Computed values

* chromium rhodium phosphide (CrRhP) in Pnma, No. 62: r²SCAN (remark: metallic, and in good metals electrons carry most of the heat) bulk/shear modulus ratio 1.97, speed of sound (longitudinal) 6.29 km s⁻¹, speed of sound (transverse waves) 3.46 km s⁻¹, mean sound velocity vm 3.86 km s⁻¹, ΘD 483 K, minimum lattice thermal conductivity κ_min 1.3 W/mK
* C2ON2 in Pbcn, (210) surface: r²SCAN surface energy per unit area 0.59 J/m^2